DFT results

Within DD-RSH-CAM, a Na dopant on a Dy site in bixbyite Dy2O3 (8a (0, 0, 0)) (remark: further charges may be stable; 4f levels left out) is found to have a (3+/2+) triple donor level above the valence band of 1.02 eV, a (3+/2+) triple donor level below the conduction band of 5.89 eV, a (2+/1-) transition level above the valence band of 2.01 eV, a (2+/1-) transition level below the conduction band of 4.90 eV, a (1-/2-) double acceptor level above the valence band of 2.43 eV and a (1-/2-) double acceptor level below the conduction band of 4.48 eV.
O vacancy in KNa2YSi6O15 [Imma] (site 8h at 0 0.12 0.41) was studied in r2SCAN with HSE06 band edges (remark: further charges may be stable), where its (2+/0) transition level above the valence band equals 3.41 eV and its (2+/0) transition level below the conduction band equals 3.30 eV.
Within HSE, a P dopant on an O site in Hf1 O4 Zr1 [P21] (2a (0.43, 0.14, 0.37)) (remark: further charges may be stable) is found to have a (3+/1+) transition level above the valence band of 2.88 eV, a (3+/1+) transition level below the conduction band of 2.86 eV, a (1+/1-) transition level above the valence band of 3.32 eV and a (1+/1-) transition level below the conduction band of 2.41 eV.
A vacant O site in melt-quenched amorphous Al18.18O63.64Zr18.18 (site-averaged) was studied in r²SCAN (remark: the same calculation in HSE06 failed its lab check; a learned potential made the glass), where its (2+/1+) double donor level above the valence band equals 3.15 eV, its (1+/0) donor level above the valence band equals 3.24 eV, its (0/1-) acceptor level above the valence band equals 4.02 eV, its (1-/2-) double acceptor level above the valence band equals 3.94 eV, its (2+/0) transition level above the valence band equals 3.19 eV and its (0/2-) transition level above the valence band equals 3.98 eV.
Within r2SCAN+rVV10 with HSE06 band edges, Se on W's site in 3R-WSe2 [R3m] is found to have a (1+/0) donor level above the valence band of 0.03 eV, a (1+/0) donor level below the conduction band of 1.51 eV, a (0/1-) acceptor level above the valence band of 0.75 eV, a (0/1-) acceptor level below the conduction band of 0.80 eV, a (1-/2-) double acceptor level above the valence band of 1.26 eV and a (1-/2-) double acceptor level below the conduction band of 0.29 eV.
A Co dopant on an Au site in Au3 K3 Sb2 [R-3m] was studied in r2SCAN+rVV10 with HSE06 band edges, where its (1+/0) donor level above the valence band equals 0.34 eV and its (1+/0) donor level below the conduction band equals 1.05 eV.
Within HSE, a vanadium dopant on a Mg site in Ga2 Mg1 N4 Si1 [I-42m] is found to have a (2+/1+) double donor level above the valence band of 1.07 eV, a (2+/1+) double donor level below the conduction band of 3.12 eV, a (1+/0) donor level above the valence band of 3.19 eV and a (1+/0) donor level below the conduction band of 1.00 eV.
A Cl dopant on an O site in Al4 O7 Sr1 [C2/c] (Wyckoff 4e, x = 0, y = 0.47, z = 0.25) was studied in r2SCAN with HSE06 band edges (remark: further charges may be stable), where its (1+/1-) transition level above the valence band equals 5.40 eV and its (1+/1-) transition level below the conduction band equals 0.15 eV.
Within r2SCAN+rVV10 with HSE06 band edges, a vacant Al site in Ag1 Al1 Te2 [I-42d] is found to have a (0/1-) acceptor level above the valence band of 0.41 eV, a (0/1-) acceptor level below the conduction band of 1.71 eV, a (1-/2-) double acceptor level above the valence band of 0.88 eV, a (1-/2-) double acceptor level below the conduction band of 1.24 eV, a (2-/3-) triple acceptor level above the valence band of 1.33 eV and a (2-/3-) triple acceptor level below the conduction band of 0.79 eV.
Sn on Sr's site in SrSnO3 [Cmcm] was studied in HSE, where its (2+/0) transition level above the valence band equals 2.32 eV and its (2+/0) transition level below the conduction band equals 1.81 eV.
A vacant In site in bixbyite In2O3 was studied in r²SCAN (remark: v_In(+2) can rearrange into a lower defect; the host may rearrange around v_In(+2); the host may rearrange around v_In(+1)), where its (2+/1+) double donor level above the valence band equals -0.13 eV.
B on Be's site next to a vacancy of Be in wurtzite BeO [P63mc] was studied in PBE0, where its (2+/1+) double donor level above the valence band equals 0.76 eV, its (1+/0) donor level above the valence band equals 1.57 eV, its (0/1-) acceptor level above the valence band equals 2.25 eV and its (1-/3-) transition level above the valence band equals 8.73 eV.
Within r2SCAN+rVV10 with HSE06 band edges, a vacant F site in F4 Ti1 [Pnma] (4c site (0.3, 0.25, 0.42)) (remark: further charges may be stable) is found to have a (1+/0) donor level above the valence band of 5.13 eV and a (1+/0) donor level below the conduction band of 1.33 eV.
A vacant O site in Cd1 Ge1 O5 Pt1 [C2/c] (Wyckoff site 8f, x = 0.11, y = 0.21, z = 0.62) was studied in r2SCAN with HSE06 band edges (remark: further charges may be stable), where its (0/1-) acceptor level above the valence band equals 1.61 eV, its (0/1-) acceptor level below the conduction band equals 0.76 eV, its (1-/2-) double acceptor level above the valence band equals 2.23 eV and its (1-/2-) double acceptor level below the conduction band equals 0.14 eV.
Within r2SCAN with HSE06 band edges, La on Ba's site in Ba2LaNbO6 [C2/m] (remark: further charges may be stable) is found to have a (1+/0) donor level above the valence band of 4.10 eV.
A vacant Si site in chalcopyrite MgSiP2 [I-42d] was studied in r2SCAN with HSE06 band edges, where its (2+/1+) double donor level above the valence band equals 0.81 eV, its (2+/1+) double donor level below the conduction band equals 1.19 eV, its (1+/0) donor level above the valence band equals 0.98 eV and its (1+/0) donor level below the conduction band equals 1.02 eV.
F on N's site in amorphous Si4O5N2 (mean over sites) was studied in r²SCAN (remark: the same calculation in HSE06 failed its lab check in oxides; a learned potential made the glass), where its (2+/1+) double donor level above the valence band equals 1.36 eV, its (1+/0) donor level above the valence band equals 0.37 eV, its (0/1-) acceptor level above the valence band equals 3.79 eV and its (2+/0) transition level above the valence band equals 0.87 eV.
A native Cu interstitial in Ag1 Cu2 P1 Se4 [I-42m] was studied in HSE, where its (1+/0) donor level above the valence band equals 1.24 eV and its (1+/0) donor level below the conduction band equals 0.01 eV.
A vacant O site in O22 Sn5 W8 [P63/m] (2a (0, 0, 0.25)) was studied in r2SCAN with HSE06 band edges, where its (2+/1+) double donor level above the valence band equals 1.04 eV, its (2+/1+) double donor level below the conduction band equals 1.31 eV, its (1+/0) donor level above the valence band equals 1.35 eV and its (1+/0) donor level below the conduction band equals 1.01 eV.
Within DD-RSH-CAM, interstitial O in BaSiO3 [R-3m] (remark: further charges may be stable) is found to have a (0/2-) transition level above the valence band of 3.19 eV and a (0/2-) transition level below the conduction band of 3.69 eV.
Within DD-RSH-CAM, an Al dopant on a Hf site in CdI2-type HfS2 (remark: further charges may be stable) is found to have a (1+/1-) transition level above the valence band of 0.39 eV and a (1+/1-) transition level below the conduction band of 1.72 eV.
Within HSE, a vacant Zn site in Mg1 S1 Se1 Zn1 [R3m] (remark: further charges may be stable) is found to have a (2+/0) transition level above the valence band of 0.59 eV, a (2+/0) transition level below the conduction band of 2.43 eV, a (0/1-) acceptor level above the valence band of 1.02 eV, a (0/1-) acceptor level below the conduction band of 2.00 eV, a (1-/2-) double acceptor level above the valence band of 1.14 eV and a (1-/2-) double acceptor level below the conduction band of 1.88 eV.
An Al dopant on a Zr site in Ge2 O6 Zr1 [C2/c] was studied in DD-RSH-CAM, where its (1+/0) donor level above the valence band equals 2.59 eV, its (1+/0) donor level below the conduction band equals 5.61 eV, its (0/1-) acceptor level above the valence band equals 2.93 eV and its (0/1-) acceptor level below the conduction band equals 5.26 eV.
A vacant Sc site next to a H interstitial defect in cubic Sc2O3 [Ia-3] was studied in r²SCAN, where its (0/2-) transition level above the valence band equals 0.66 eV and its (2-/4-) transition level above the valence band equals 4.32 eV.
Within HSE, a vacant Cd site in Cd4 Se3 Te1 [P-43m] (remark: further charges may be stable) is found to have a (2+/0) transition level above the valence band of 0.48 eV, a (2+/0) transition level below the conduction band of 0.94 eV, a (0/2-) transition level above the valence band of 0.77 eV and a (0/2-) transition level below the conduction band of 0.65 eV.
Au on Zn's site in ZnAu2F8 [P21/c] was studied in HSE, where its (1+/0) donor level above the valence band equals 1.02 eV, its (1+/0) donor level below the conduction band equals 2.90 eV, its (0/1-) acceptor level above the valence band equals 3.67 eV and its (0/1-) acceptor level below the conduction band equals 0.25 eV.
Within HSE, a native Se interstitial in chalcopyrite AgGaSe2 is found to have a (1+/0) donor level above the valence band of 0.23 eV and a (1+/0) donor level below the conduction band of 1.21 eV.
A F dopant on a Te site in Ga1 La1 Te2 [P21/m] (Wyckoff 2e, x = 0.7, y = 0.25, z = 0.42) was studied in HSE (remark: further charges may be stable), where its (1+/1-) transition level above the valence band equals 1.24 eV and its (1+/1-) transition level below the conduction band equals 0.28 eV.
Within DD-RSH-CAM, O vacancy in Te2O3F2 [P-1] (site 2i at 0.39 0.15 0.07) (remark: further charges may be stable) is found to have a (2+/0) transition level above the valence band of 3.02 eV, a (2+/0) transition level below the conduction band of 2.82 eV, a (0/2-) transition level above the valence band of 4.19 eV and a (0/2-) transition level below the conduction band of 1.64 eV.
Within HSE, a vacant B site in B4 O7 Pb1 [Pmn21] (site 4b, x/a = 0.25, y/b = 0.82, z/c = 0.97) (remark: further charges may be stable) is found to have a (3+/1+) transition level above the valence band of 0.19 eV, a (3+/1+) transition level below the conduction band of 5.44 eV, a (1+/1-) transition level above the valence band of 0.95 eV, a (1+/1-) transition level below the conduction band of 4.67 eV, a (1-/3-) transition level above the valence band of 1.71 eV and a (1-/3-) transition level below the conduction band of 3.92 eV.
In on Sn's site in Ba13Sn8Si6As22 [I-42m] was studied in r2SCAN+rVV10 with HSE06 band edges (remark: further charges may be stable), where its (0/1-) acceptor level above the valence band equals 0.44 eV and its (0/1-) acceptor level below the conduction band equals 0.74 eV.
An As dopant on a N site next to a C dopant on a Ga site in Ga1 N1 was studied in HSE (remark: As_N–C_Ga(+1) can rearrange into a lower defect; As_N–C_Ga can rearrange into a lower defect), where its (3+/1+) transition level above the valence band equals 0.33 eV and its (3+/1+) transition level below the conduction band equals 2.87 eV.